Calculated properties

Crystal	Space group	Functional	Average volume per atom [Å³ per atom]
Hf2GeO6	C2/c	DFT (r2SCAN)	10.8
SnNaP	P6_3mc, #186	DFT (r2SCAN)	25.6